Computed values

1. tetragonal Re₃Mn₃In₂C₂ in P4̄m2: DFT (r2SCAN) (remark: not the ground state) total magnetic moment 10.33 μB per formula unit
2. rhombohedral MgPtO₃ in R3̄: DFT (r2SCAN) net moment 0.00 μB/formula unit
3. monoclinic IrP₂O₅ in C2: r2SCAN+rVV10 net magnetic moment 0.00 μB per formula unit
4. rhombohedral CrCl₃: hybrid DFT (HSE06) magnetic moment 3.0 μB per formula unit
5. orthorhombic K₂CoO₃ in Cmcm: DFT (r2SCAN) total spin moment 0.00 μB/formula unit
6. monoclinic KNa₅H₅F in C2/m: r2SCAN+rVV10 magnetic moment per formula unit 0.00 μB
7. orthorhombic Cu₅Au₄Si in Cmmm: DFT (r2SCAN) magnetic moment 0.00 μB per formula unit
8. rhombohedral Ac₃InO₆ in R3̄: DFT (r2SCAN) net magnetic moment 0.00 μB/formula unit
9. Li4OI2 in I4/mmm: r2SCAN+rVV10 total magnetic moment per formula unit 0.00 Bohr magnetons
10. rhombohedral Ba₂Ni₃F₁₂ in R3̄: r2SCAN+U (remark: the magnetic order is undecided) magnetic moment 4.00 μB per formula unit
11. orthorhombic LaCuO₂ in Pnnm: DFT (PBE) total magnetic moment per formula unit 0.00 Bohr magnetons
12. RbSb2O3Br in Fmm2: r2SCAN+rVV10 net moment per formula unit 0.00 μB
13. cubic Hf₆Rh₇Ga₁₆ in Fm3̄m: DFT (r2SCAN) total magnetic moment 0.00 μB/formula unit
14. tetragonal AsTeO₄Br in P4/n: r2SCAN+rVV10 net magnetic moment 0.00 μB per formula unit
15. orthorhombic MoCoIr₂ in Cmcm: DFT (r2SCAN) magnetic moment per formula unit 0.00 μB
16. Mn6NiAs2 in P-62m: HISS (remark: another spin order may be lower) magnetic moment 27.96 μB per formula unit